Calculated properties

Task: estimate the hybrid DFT (HSE06) result for Cd₄Zn₄Se₇Te (Pmm2).
Answer: cell volume V 426.3 Å³ and number of formula units Z 1

Q: What does r²SCAN+rVV10 give for KLiInCl5 (C2/c)?
A: The cell volume V is 836.5 Å³, the number of atoms in the cell is 32 and the volume per atom is 26.14 Å³.

Task: estimate the DFT (LDA) result for CsYCdSe₃ (Cmcm).
Answer: cell volume V (Z = 4) 688.0 Å³ and volume per atom 28.67 Å³

Task: estimate the HSEsol result for CsAlI4 (P21/c).
Answer: cell volume V 1072 Å³ and number of atoms in the cell 24

Task: estimate the hybrid DFT (HSE06) result for CuAgZnGeS₄ (I4̄).
Answer: cell volume V 324.7 Å³ and number of formula units Z 2

Q: What does DFT (r2SCAN) give for TlVO₃ (Pnma)?
A: The cell volume V (20 atoms) is 367.6 Å³ and the volume per atom is 18.38 Å³.

Q: What does SevenNet-0 (machine-learned potential) give for Ge2SeTe (Cm)?
A: The cell volume V (8 atoms) is 213.0 Å³.

Q: What does DFT (PBEsol) give for Sr₃Nb₂SnO₉ (P4/mmm)?
A: The cell volume V (Z = 1) is 197.2 Å³ and the volume per atom is 13.14 Å³.

Task: estimate the r²SCAN+rVV10 result for Hf₂NCl₂ (R3̄m).
Answer: cell volume V (hexagonal axes) 259.2 Å³ and number of atoms in the cell 15

Q: What does SevenNet-l3i5 (machine-learned potential) give for Ga₂SbBi (I4̄2d)?
A: The cell volume V (Z = 4) is 508.1 Å³ and the volume per atom is 31.76 Å³.

Q: What does DFT (r2SCAN) give for Be₃SiO₅ (P2₁)?
A: The cell volume V (Z = 4) is 295.9 Å³ and the volume per atom is 8.220 Å³.

Q: What does MS2 give for α-LiGaO₂ (R3̄m)?
A: The cell volume V (hexagonal axes, Z = 3) is 107.8 Å³.

Task: estimate the DFT (r2SCAN) result for RbCs₂TeF (P4/mmm).
Answer: cell volume V 190.5 Å³ and number of formula units Z 1

Q: What does DFT (r2SCAN) give for ZnCN₂ (I4̄2d)?
A: The cell volume V is 417.9 Å³ and the number of formula units Z is 8.

Task: estimate the SevenNet-l3i5 (machine-learned potential) result for SrHg (Pm3̄m).
Answer: cell volume V (Z = 1) 65.09 Å³

Task: estimate the rVV10 result for SnMoTe₄ (Pmmn).
Answer: cell volume V 366.3 Å³, number of formula units Z 2 and volume per atom 30.52 Å³

Q: What does hybrid DFT (HSE06) give for Na4Ag4GaAl7O16 (P1)?
A: The cell volume V (32 atoms) is 407.0 Å³.

Q: What does PET-OMat-S (machine-learned potential) give for Ba₂Sr₂SnS₅ (P1)?
A: The cell volume V (10 atoms) is 301.4 Å³.

Q: What does SevenNet-l3i5 (machine-learned potential) give for Gd₃Pt₂AuIn₃ (P6̄2m)?
A: The cell volume V is 205.7 Å³, the number of formula units Z is 1 and the volume per atom is 22.85 Å³.

Q: What does revPBE give for NaCl-type LiI?
A: The cell volume V is 230.0 Å³ and the number of atoms in the cell is 8.

Q: What does DFT (r2SCAN) give for cubic Laves phase SrPd₂?
A: The cell volume V is 488.0 Å³ and the number of atoms in the cell is 24.

Task: estimate the DFT (PBEsol) result for Zn2AsI (P3m1).
Answer: cell volume V 92.77 Å³ and number of formula units Z 1

Q: What does SevenNet-l3i5 (machine-learned potential) give for Ti₂AgNiAl₂ (P6̄m2)?
A: The cell volume V (Z = 1) is 91.87 Å³.

Q: What does DFT (r2SCAN) give for chalcopyrite AgAlSe₂?
A: The cell volume V (16 atoms) is 393.1 Å³.

Q: What does DFT (r2SCAN) give for HfZnGa (P6̄m2)?
A: The cell volume V is 49.71 Å³ and the number of atoms in the cell is 3.

Q: What does AM05 give for α-Rh₂As?
A: The cell volume V is 182.3 Å³, the number of formula units Z is 4 and the volume per atom is 15.19 Å³.

Q: What does r²SCAN+rVV10 give for Cs₃BN₂ (C2/c)?
A: The cell volume V (24 atoms) is 593.3 Å³.

Task: estimate the MACE-MPA-0+D3(BJ) (machine-learned potential) result for SnPtS₂Se₂ (P3m1).
Answer: cell volume V 266.1 Å³ and number of atoms in the cell 12

Task: estimate the hybrid DFT (HSE06) result for CuAg₂O (C2/m).
Answer: cell volume V 224.5 Å³ and number of formula units Z 4

Q: What does r²SCAN+D3(BJ)-ATM give for CCl2F3I (Cmce)?
A: The cell volume V is 1185 Å³, the number of atoms in the cell is 56 and the volume per atom is 21.16 Å³.

Task: estimate the r²SCANh result for ZnBeGe₂N₄ (Amm2).
Answer: cell volume V 163.4 Å³ and number of formula units Z 2

Q: What does DFT (r2SCAN) give for PuSeF (P21/m)?
A: The cell volume V (6 atoms) is 146.6 Å³.